First-principles data

We ran r2SCAN+rVV10 with HSE06 band edges on a Sn(110) contact on BaF2(110) (remark: this method failed a lab check: a barrier's change between two metals on one substrate) and found that its electron barrier is 3.49 eV and its hole barrier is 5.34 eV.

We ran r2SCAN+D3(BJ) on the (110) surface plane of HfNbIn (I4mm, tetragonal) (d_slab = 17.5 Å) and found that its density of states within about 0.2 eV of the Fermi level is 1.201 states/eV per atom.